Task: estimate the AM05 result for hexagonal Au3Cu (P63/mmc).
Answer: density of states within about 0.2 eV of the Fermi energy 0.284 states/eV per atom